[AM05] monoclinic Be5CoO6 (Cm, No. 8) (remark: not the ground state): net magnetic moment = 3.0 μB per formula unit
[PBEsol] hexagonal Co2Mg (P6_3/mmc, No. 194): net magnetic moment = 2.48 μB per formula unit
[r2SCAN] cubic Co2MgV (Fm-3m, No. 225): net magnetic moment = 0.00 μB per formula unit
[r2SCAN] Al2C (Pa-3): net magnetic moment = 0.00 μB per formula unit
[r2SCANh] trigonal Au3C6InN6 (P-31m, No. 162): net magnetic moment = 0.00 μB per formula unit
[r2SCAN] Y2Pt3Si (R-3m): net magnetic moment = 0.00 μB per formula unit
[r2SCAN] monoclinic Ba3MoO6 (P2_1/c, No. 14): net magnetic moment = 0.00 μB per formula unit
[r2SCAN] Ni8N (Pmma) (remark: the magnetic order is undecided): net magnetic moment = 0.00 μB per formula unit
[r2SCAN] Mg7Zn5O12 (P4/mmm): net magnetic moment = 0.00 μB per formula unit
[r2SCAN] tetragonal MgGeP2 (magnesium germanium diphosphide) (I-42d, No. 122): net magnetic moment = 0.00 μB per formula unit
[PBE] Mn2Ni2GeAs (P-4m2): net magnetic moment = 7.00 μB per formula unit
[r2SCAN] orthorhombic BCMoTi (Cmcm, No. 63): net magnetic moment = 0.00 μB per formula unit
[r2SCAN+rVV10] AlSbO3S (C2): net magnetic moment = 0.00 μB per formula unit
[r2SCAN] cubic RaO (radium oxide) (Fm-3m, No. 225): net magnetic moment = 0.00 μB per formula unit
[HSE06] tetragonal AgInTe4Zn2 (I-4, No. 82): net magnetic moment = 0.00 μB per formula unit
[r2SCAN] rhombohedral BaGe2Li2Mg2 (R-3m, No. 166): net magnetic moment = 0.00 μB per formula unit
[PBEsol] inverse perovskite InNSc3: net magnetic moment = 0.00 μB per formula unit
[PBE] triclinic BrRe3S4 (P-1, No. 2): net magnetic moment = 0.00 μB per formula unit
[r2SCAN] monoclinic Au2Bi2CoCu (C2/m, No. 12): net magnetic moment = 0.03 μB per formula unit
[vdW-DF-cx] monoclinic ScSe3 (P2_1/m, No. 11): net magnetic moment = 0.00 μB per formula unit
[r2SCAN] tetragonal Cu2Nb3Tl2 (P4/mmm, No. 123): net magnetic moment = 0.00 μB per formula unit
[r2SCAN] Mg2BPN4 (I-4): net magnetic moment = 0.00 μB per formula unit
[r2SCAN+rVV10] cubic HgSe4Y2 (Fd-3m, No. 227): net magnetic moment = 0.00 μB per formula unit
[r2SCAN+rVV10] orthorhombic CsMnTe3Y (Cmcm, No. 63): net magnetic moment = 0.00 μB per formula unit